First-principles data

compound  space group  system  functional  cell length b [Å]  c-axis length [Å]  mean distance between the dopant and its 3 nearest neighbours [Å]  volume change per atom [%]
LaYRh2Ge4 (lanthanum yttrium rhodium germanide)  C2/m  Pb at the Ge position (Pb_Ge) (site 2 of 3), 1/16 substitution  r²SCAN  8.984  4.385  2.698  1.919